Calculated properties

We ran r2SCAN+rVV10 on Cs2NaPuCl6 (I4/m, tetragonal) and found that its unit cell volume (20 atoms) is 625.6 Å³ and its volume per atom is 31.28 Å³.